Simulation summary

When Ge5Si7C4 in Pm (+1% uniaxial strain along [001]) is calculated with optPBE-vdW, the computed VBM–CBM gap is 0.00 eV.
When orthorhombic CrIr in Pnma is calculated with r2SCAN, the computed VBM–CBM gap is 0.00 eV.
We ran optB88-vdW on hexagonal Cd2Al in P-62m (in the Ag2Al lattice) and found that its computed VBM–CBM gap is 0.00 eV.
When laitakarite (Bi4Se3) in R-3m (under uniaxial strain of -4.5% in the [1-100] direction, other dimensions fixed) is calculated with SCAN+rVV10, the computed VBM–CBM gap is 0.00 eV.
When orthorhombic BaSr2CaSe4 in Cmmm is calculated with HSE06, the computed VBM–CBM gap is 2.88 eV.
We ran HSE06 on tetragonal NaLi2BrI2 in I4/mmm (P = 3 GPa) and found that its computed VBM–CBM gap is 5.44 eV.
We ran PBEsol on hexagonal yttrium(III) nitride (YN) in P6_3/mmc (+4.5% [1-100]/[11-20] shear strain) and found that its computed VBM–CBM gap is 0.61 eV. In experiments on unstrained YN (Fm-3m), the band gap is 1.5 eV.
When tetragonal disodium disilicate (Na2Si2O5) in I-4c2 is calculated with HSE06, the computed VBM–CBM gap is 5.46 eV.
When trigonal diiron silicide (Fe2Si) in P-3m1 (uniaxial strain ε = +1.6% along [0001]) is calculated with HSE12, the computed VBM–CBM gap is 0.00 eV.
When antifluorite magnesium methanide is calculated with GW (G0W0@HSE06), the computed VBM–CBM gap is 1.69 eV.
We ran r2SCAN+rVV10 on monoclinic Cd6SSe2Te3 in Pm and found that its computed VBM–CBM gap is 0.88 eV.
When rhombohedral AuCuF6 in R-3 is calculated with LAK (remark: doubtful: the gap is so narrow that the bands may be crossed or inverted), the computed VBM–CBM gap is 0.11 eV.